Calculated properties

We ran PBEsol, with the gap widened to HSE06's on Ra2AgBi in Fm-3m (carriers: holes) and found that its ion-clamped dielectric constant (E$_{g}$ increased to the HSE06 value) is 24.5 and its total (electronic + ionic) dielectric constant with the gap shifted to that of HSE06 is 38.8.
When monoclinic Tl$_{2}$NiMnO$_{6}$ in P2$_{1}$/c is calculated with DFT (PBE), the ρ$_{calc}$ is 9.10 g/cc, the energy above the lowest-energy combination of other phases is 128 meV/atom and the cohesive energy is 4.07 eV/atom.
We ran DFT (PBEsol) on rock-salt AgCl (+1.5% isotropic strain within the (110) plane) and found that its calculated E$_{g}$ (direct) is 2.966 eV. As measured, unstrained AgCl (Fm-3m) has a smallest direct gap of 5.15 eV.
When orthorhombic CsMgIrF$_{6}$ in Imma (gap: HSE06, wavelength: 589, thickness: 500) is calculated with r2SCAN meta-GGA, the calculated Kane parameter E$_{p}$ for the transition across the lowest direct bandgap is 0.00 eV.
We ran r2SCAN meta-GGA on TaGeSi in I4mm and found that its intrinsic resistivity at 300 K is 10 μΩ cm. In the lab, TaGeSi (P6222) shows a resistivity of 60 μΩ cm (298 K).
When Pt2Mo-type VNi$_{2}$ is calculated with DFT (PBEsol) (remark: without LO-TO splitting), the highest Γ-point phonon frequency is 279 cm-1.
When Al substituting for Si in Mg2SnSiO6 in R3 (1 in 4) is calculated with DFT (PBEsol) (remark: doubtful: the moment doesn't fit the electron count, so bands are partly filled on this k-mesh), the M$_{tot}$ per cell is 0.678 μB and the highest spin magnetic moment among all atomic sites is 0.039 μB.
When tetragonal HfZrN in P-42$_{1}$m ((2,2) superlattice) is calculated with DFT (PBEsol), the D(E) averaged from about 0.4 eV below to about 0.4 eV above E$_{F}$ is 0.458 states/eV per atom.
When a 2D slab of rhombohedral InSe in R3m (2 layers thick) is calculated with PET-OMat-S+D3(BJ) (machine-learned potential), the cleavage energy is 0.3 J m⁻².
We ran r2SCAN+rVV10 on monoclinic NaPb$_{2}$Br$_{5}$ in C2/c and found that its static dielectric constant ε$_{0}$ is 38.
When Li4Cl3Br in C2/m (+1.5% biaxial strain in the (001) plane) is calculated with HSE06@PBE, the calculated E$_{g}$ (direct) is 6.763 eV.
When trigonal Ga$_{2}$AlSb$_{3}$ in P3m1 is calculated with PET-OMAD-S (machine-learned potential), the V/N is 29 Å³/atom.
We ran r2SCAN+U on KFeO2 in P212121 and found that its ρ$_{calc}$ is 3.38 g/cc.
When cubic Y$_{4}$PS$_{3}$ in Pm-3m is calculated with PET-OMAD-S (machine-learned potential), the V/N is 21 Å³/atom.
We ran DFT (PBE) on neutral Y$_{\mathrm{Ta}}$ (site 1 of 2) in monoclinic LaYTa$_{2}$O$_{8}$ in P2 (periodic cell with 24 atoms) and found that its calculated largest energy gap near the Fermi level is 3.961 eV and its calculated energy gap between occupied and unoccupied states is 0.000 eV.
We ran DFT (PBE) on fergusonite TbNbO$_{4}$ and found that its ρ$_{calc}$ is 6.85 g/cc and its energy above the lowest-energy combination of other phases is -96 meV/atom.
When monoclinic WGeAs in C2/m is calculated with r2SCAN with spin-orbit coupling, the electronic band gap (r2SCAN meta-GGA, SOC included) is 0.00 eV and the r2SCAN topological gap is 0.00 eV.
We ran r2SCAN meta-GGA on YSc3HfZrO10 in Cm and found that its V/N is 14 Å³/atom.
We ran PBE+D3(BJ) on a 2D slab of tetragonal Fe$_{2}$AsI in P4mm (2 layers thick) and found that its cleavage energy is 0.7 J m⁻².
When GaSb with 10% AlSb, doped with 10^19 cm⁻³ Cd, grown at 525 °C with anion share 0.45 is calculated with r2SCAN, the log₁₀ of the hole density in cm⁻³ is 19.00 and the chemical potential excess over saturation is -0.343 eV.
We ran r2SCAN meta-GGA on orthorhombic Mg(OH)$_{2}$ in Pmn2$_{1}$ and found that its ρ$_{calc}$ is 2.53 g/cc, its energy above the lowest-energy combination of other phases is 56 meV/atom and its cohesive energy is 4.23 eV/atom. Measurements on Mg(OH)2 (P-3m1) find a density of 2.4 g/cm³ (293 K) and a cohesive energy of 2005.9 kJ/mol (enthalpy of atomisation at 298 K).
We ran PBE+D3 on zinc-blende AlAs in F-43m (remark: doubtful) and found that its reciprocal of the direction-averaged inverse hole effective mass is 0.236 mₑ.
When trigonal ordered Na$_{0.5}$Li$_{1.5}$SO$_{4}$ in P3 is calculated with r2SCAN meta-GGA, the clamped-ion dielectric permittivity ε(∞) is 2.31, the wavenumber of the softest optical phonon is 88 cm-1, the top of the phonon spectrum at Γ with the LO–TO correction applied is 1224 cm-1 and the dielectric factor 1/ε∞ − 1/ε0 in the Fröhlich coupling is 0.287.
When monoclinic NbI$_{3}$ in C2/m is calculated with r2SCAN+rVV10, the ρ$_{calc}$ is 5.36 g/cc and the energy above the lowest-energy combination of other phases is 38 meV/atom.